DFT results

With r²SCAN+rVV10, we obtain for the Y2SiO5 (20-1)/WSe2 (0001) interface a work of separation W_sep of 0.381 J m⁻², a minimum atom–atom distance between film and substrate of 2.78 Å and an interfacial dipole of 0.0912 eV. Calculations on HfTi5C6 (C2/m) with r2SCAN meta-GGA yield a Hf 5d projected DOS at the Fermi level (states/eV per Hf atom) of 0.079, a Ti 3d projected DOS at the Fermi level (states/eV per Ti atom) of 0.12 and a C 2p projected DOS at the Fermi level (states/eV per C atom) of 0.13. With vdW-DF-C09, we obtain for Ir3Ru (Imm2, No. 44) an average DOS within approximately ±0.4 eV of the Fermi level of 1.091 states/eV per atom and a mixing energy relative to Ru and Ir in the P63/mmc structure of -48.25 meV/atom. With r2SCAN meta-GGA, we obtain for Ba3Pt2Zn4 (C2/m, No. 12) a Ba 5d projected DOS at the Fermi level (states/eV per Ba atom) of 0.90, a Pt 5d projected DOS at the Fermi level (states/eV per Pt atom) of 0.18 and a Zn 3d projected DOS at the Fermi level (states/eV per Zn atom) of 0.008. Calculations on SrBi2B4O10 (P-1) with r2SCAN meta-GGA yield a hole effective mass at 13° from [11−1] of 2.3 m_0, a hole effective mass at 14° from [101] of 4.3 m_0 and an effective hole mass along a direction 25 degrees from the crystallographic b axis of 7.2 m_0. With DFT (PBEsol), we obtain for Cu3In2 (C2/m, No. 12) a lowest ω_opt(Γ) (< 0 if imaginary) of 74.40 cm⁻¹. Calculations on WMo2B2 (P4/mbm, No. 127) with r2SCAN meta-GGA yield a crystallographic density D_x of 11.56 g cm⁻³, a decomposition energy ΔE_d (compound minus competing phases) of 54 meV/atom, a cohesive energy per atom of 6.68 eV/atom and a D(E_F) of 0.46 per eV per atom. With r²SCAN+rVV10, we obtain for P6/mmm YCu5(10-10) on Pm-3m BaMoO3(100) a work of separation W_sep of 2.73 J m⁻², a minimum atom–atom distance between film and substrate of 1.95 Å and a contact potential difference Φ(YCu5) − Φ(BaMoO3) of 0.17 eV. With r²SCAN+rVV10 shifted to the HSE06 gap, we obtain for KGeF3 (P21/m, No. 11) a refractive index n for 589 nm light polarised at 21° to the c axis of 1.54, an index of refraction at 30° to the a-axis for a wavelength of 589 nm of 1.60 and an index of refraction along b at a wavelength of 589 nm of 1.70. With r²SCAN-L, we obtain for a Ge_Ru center in Ru2Al3 (I4/mmm, No. 139) (site fraction 1/10) an average DOS within approximately ±0.4 eV of the Fermi level of 0.309 states/eV per atom. With r2SCAN meta-GGA, we obtain for the Mn5GaN2(130) surface (Cmcm, No. 63) a surface energy σ of 1.1 J m⁻². With r²SCAN+rVV10, we obtain for the Si2NCl5(001) surface (P21/c, No. 14) (Cl-terminated, with Cl, Cl, Si and N beneath) a change in distance of the outermost Cl atoms from the slab midplane on relaxation of 0.04 Å. With HSE06+D3(BJ), we obtain for GeS2 (P3121) a theoretical VBM–CBM gap of 3.0 eV. As measured, GeS2 (phase not stated) has a band gap of 3.4 eV. With r2SCAN meta-GGA, we obtain for YMn3O5 (P63/mmc, No. 194) a crystallographic density D_x of 4.80 g cm⁻³, a decomposition energy ΔE_d (compound minus competing phases) of 25 meV/atom and a cohesive energy per atom of 5.62 eV/atom. Calculations on OsAsSe (P21/c, No. 14) with DFT (PBEsol) yield a lowest ω_opt(Γ) (< 0 if imaginary) of 112.6 cm⁻¹. With r2SCAN meta-GGA, we obtain for RbCuO (I4/mmm, No. 139) a specific heat c_v at 298 K of 0.396 J/(g K).